When orthorhombic iron disulfide is calculated with r²SCAN, the longest Fe–X distance (X = first-shell neighbor) is 2.248 Å.